First-principles data

Calculations on Ti3MoMn (space group Cmcm) with r2SCAN yield a unit-cell volume of 316.6 Å³ and a number of formula units Z of 4.
Calculations on Li4Sc2TaNbS8 (space group C2/m) with PET-OMAD-S (machine-learned potential) yield a unit-cell volume of 522.8 Å³ and a number of formula units Z of 2.
With r2SCAN, we obtain for Cr2CoB2 (space group P4/mbm) a unit-cell volume of 89.47 Å³ and a number of atoms in the cell of 10.
Calculations on Ti (space group Im-3m) with PBE yield a unit-cell volume of 34.51 Å³ and a number of atoms in the cell of 2.
Calculations on VO2 (space group C2/m) with r2SCAN+U yield a unit-cell volume (36 atoms) of 407.5 Å³.
With r2SCAN, we obtain for PaFeGe (space group F-43m) a unit-cell volume (12 atoms) of 229.7 Å³.
Calculations on W2P3 (space group P-6m2) with mBEEF yield a unit-cell volume of 76.69 Å³ and a number of atoms in the cell of 5.
With r2SCAN+rVV10, we obtain for Cu6Sn2SiS9 (space group C2) a unit-cell volume of 678.6 Å³ and a number of formula units Z of 2.